Simulation summary

PBE predicts that body-centered cubic V has a cell volume of 26.90 Å³, a number of atoms in the cell of 2 and a volume per atom of 13.45 Å³.